First-principles data

formula & space group & case & method & remark & result & expt. \\
\hline
tetragonal KNaMnI4 & I-4, #82 & - & r²SCAN & - & net spin moment 0.71 Bohr magnetons per atom & - \\
tetragonal PrFeSi3 & I4mm, #107 & no spin & r²SCAN & - & cell volume per atom 16.6 Å^3/atom & - \\
tetragonal RbK2AuSi4 & P-4m2, #115 & - & r²SCAN+rVV10 & - & net spin moment 0.00 Bohr magnetons per atom & - \\
tetragonal RuNiSi2 & P4/mmm, #123 & - & GGA-PBEsol & - & lowest q = 0 optical phonon frequency ν_opt (minus sign if imaginary) 127.6 1/cm & - \\
K4MgTe3O12 & R-3m & - & HSE & - & theoretical direct gap E_g^dir 3.56 eV & - \\
triclinic RuI2F4 & P-1, #2 & - & r²SCAN+rVV10 & - & max. atomic moment 1.12 μB; volume magnetization μ_0M 0.00 T; energy by which FM order is favored over the best competing order -9 meV per magnetic atom & - \\
hexagonal PuPd3B2 & P6/mmm, #191 & - & GGA-PBE & - & ΔE_f -0.26 eV per atom & - \\
tetragonal CaIr2Al2 & P4/nmm, #129 & - & GGA-PBE & - & net spin moment 0.00 Bohr magnetons per atom & - \\
orthorhombic WCr3B4 & Imm2, #44 & no spin & GGA-PBE & - & bulk modulus B 310 GPa & - \\
orthorhombic Ga2AlAs2Sb & Imm2, #44 & - & HSE06@PBE & - & theoretical lowest direct band-gap energy E_dir 0.870 eV & - \\
hexagonal Ni2SeTe & P-6m2, #187 & - & HSEsol & - & theoretical electronic band gap 0.00 eV & - \\
crystal of BP with beryllium doping of 10^18 per cm³, thermally annealed at 575 °C following 1100 °C growth at anion share 0.35 under hydrogen at 10^−3 bar & - & - & VASP (PBEsol) & - & log₁₀(p/cm⁻³) 17.83; acceptor ionization energy 0.0710 eV; chemical potential excess over saturation -0.655 eV & - \\
CsAg & F-43m & - & GGA-PBE & - & net spin moment 0.00 Bohr magnetons per atom & - \\
L12 FePt3 & - & double counting: fixed, kelvin: 600 & PBEsol+DMFT at 600 K with a fixed double counting, paramagnetic & - & theoretical paramagnetic-phase band gap from dynamical mean-field theory 0.0 eV; maximum persistent local moment μ_loc (one Cartesian component, paramagnetic DMFT) 2.9 μB; maximum root-mean-square z component of the instantaneous local moment in DMFT 3.07 μB & - \\
tetragonal Pt2Ge & I4/mmm, #139 & - & GGA-PBEsol & - & unit-cell parameter a 3.940 Å; unit cell dimension c 6.352 Å; D_calc 15.59 g/cm³; average nearest-neighbor distance 2.530 Å; mean separation ⟨d⟩ between germanium and its 8 closest neighbors 2.530 Å & - \\
cubic Li3Ge & Fm-3m, #225 & - & PET-MAD, harmonic, on a structure that the potential relaxed and DFT didn't & - & minimum optical mode frequency at Γ from a machine-learning force field (MLFF, imaginary modes negative) 224 1/cm; ω_max(Γ) (MLIP, no LO-TO splitting) 393 1/cm; phonon ω_min over cell-doubling q (ML potential, < 0 if imaginary) 93 1/cm; imaginary soft-mode frequency from an ML potential (most negative value, 0 if none) 0 1/cm; highest phonon frequency from a machine-learned interatomic potential 434 1/cm; mean phonon frequency ⟨ω⟩ (MLIP) 267 1/cm & - \\
tetragonal CsAgCl2 & - & - & r²SCAN & - & electron effective mass 0.38 m_0 & - \\
NaMnF3 & Pnma & - & r²SCAN & - & net spin moment 0.00 Bohr magnetons per atom & - \\
Al5P2As2Sb & Imm2 & - & HSE & - & theoretical electronic band gap 1.66 eV & - \\
SrHBr & P4/nmm & - & GGA-PBEsol & - & C44 26.72 GPa; highest zone-center phonon frequency of the computed cell 916.8 1/cm; ν (Hill average) 0.250; longitudinal acoustic velocity (polycrystalline average) 3.923 km s⁻¹; speed of sound (shear waves, polycrystal) 2.264 km s⁻¹; Debye temperature (elastic) 271.8 K & - \\
hexagonal WMoN2 & P-6m2, #187 & - & GGA-PBE & - & density of states within about 0.2 eV of the Fermi energy 0.547 states/eV per atom; Fermi velocity averaged over the Fermi surface 6.051 10⁵ m/s & - \\
MnSbS2Cl & Pnma & - & r²SCAN+rVV10 & - & max. atomic moment 4.31 μB; volume magnetization μ_0M 0.00 T; energy by which FM order is favored over the best competing order -32 meV per magnetic atom & - \\
trigonal Rb2OTe & P321, #150 & - & r²SCAN & - & D_calc 4.07 g/cm³; energy above the convex hull of competing phases -9 meV per atom; atomization energy per atom 3.08 eV per atom & - \\
tetragonal ThNAt & P4/nmm, #129 & - & r²SCAN+D4 & - & D_calc 9.07 g/cm³; energy above the convex hull of competing phases -366 meV per atom & - \\
Cs3NbO8 & I-42m & neutral Cs vacancy (12-fold site), 48-atom cell, from the pure elements & r²SCAN+D3(BJ) & doubtful: it includes the strain energy of another functional's geometry & formation energy E_f 4.54 eV & - \\
hexagonal niobium diselenide & P63/mmc, #194 & 2D form, 2 layers & LDA & - & density of states within about 0.2 eV of the Fermi energy 0.865 states/eV per atom & - \\
CsFeO2 & Pnma & - & r²SCAN+U & - & D_calc 4.86 g/cm³ & - \\
rhombohedral Ba2AcBiO6 & R-3, #148 & - & r²SCAN & - & ΔE_f -2.56 eV per atom & - \\
orthorhombic AuGe2SbTe4 & Cmmm, #65 & - & r²SCAN+rVV10, for the best-conducting or the mean polarisation & above a zero of ε1 at 0.32 eV that is too damped to count & lowest plasmon resonance energy (max-conductivity or avg. polarization) 16.74 eV & - \\
orthorhombic Ga7Si2P7 & Pmm2, #25 & - & G0W0 with spin-orbit coupling & - & theoretical electronic band gap 2.02 eV & - \\
Mg2SiO4 & Fd-3m & - & GGA-PBEsol & - & unit-cell parameter a 8.077 Å; D_calc 3.547 g/cm³; average nearest-neighbor distance 1.785 Å & a = 8.085 Å (spinel), density 3549 kg/m³ (spinel) \\
cubic Lu3MgC & Pm-3m, #221 & - & r²SCAN & - & cell volume per atom 22.5 Å^3/atom & - \\